* Co3Se2S [Pmmn, orthorhombic]: r²SCAN conventional cell volume (Z = 2) 235.9 Å³
* La2Ir3AuSi4 [P-4m2, tetragonal]: r²SCAN cell volume V 181.4 Å³, number of formula units Z 1
* D03 trimanganese silicide: MACE-MPA-0 (machine-learned potential) unit-cell volume 174.1 Å³, number of formula units Z 4, volume per atom 10.88 Å³
* carbon dioxide (CO2) [P4_2/mnm, tetragonal]: optB86b-vdW unit cell volume 87.12 Å³, number of formula units Z 2
* In4GaAs4Sb [R3m, rhombohedral]: GGA-PBEsol volume of the unit cell (hexagonal axes) 849.6 Å³, number of formula units Z 3, volume per atom 28.32 Å³
* orthoferrite YbFeO3 [Pnma]: GGA-PBE volume of the conventional unit cell (Z = 4) 215.0 Å³, volume per atom 10.75 Å³
* Lu2Ru3Si [R-3m, rhombohedral]: r²SCAN unit cell volume (hexagonal axes, 18 atoms) 301.5 Å³, volume per atom 16.75 Å³
* calcium trisulfide (CaS3) [Pmm2, orthorhombic]: GGA-PBEsol volume of the unit cell (Z = 1) 83.24 Å³
* FePt2Hg [P4/mmm, tetragonal]: GGA-PBE cell volume (4 atoms) 64.42 Å³
* Yb(O2)F2 [C2/m, monoclinic]: r²SCAN+rVV10 unit-cell volume 123.2 Å³, number of atoms in the cell 10
* Y8SiAs3Te4 [R-3m, rhombohedral]: r²SCAN+rVV10 unit cell volume (hexagonal axes, Z = 3) 1284 Å³, volume per atom 26.76 Å³
* Ni5Pt3Si4 [I-42m, tetragonal]: mBEEF cell volume 315.6 Å³, number of atoms in the cell 24
* MgScGe2 [Amm2, orthorhombic]: GGA-PBEsol cell volume 151.0 Å³, number of formula units Z 2
* V3PdN [Pm-3m, cubic]: r²SCAN volume of the conventional unit cell (Z = 1) 61.45 Å³, volume per atom 12.29 Å³
* hafnium carbide (HfC) [P6_3mc, hexagonal]: GGA-PBEsol volume of the conventional unit cell (Z = 4) 114.5 Å³
* In2Ge [Fm-3m, cubic]: vdW-DF-cx conventional cell volume 323.0 Å³, number of formula units Z 4, volume per atom 26.91 Å³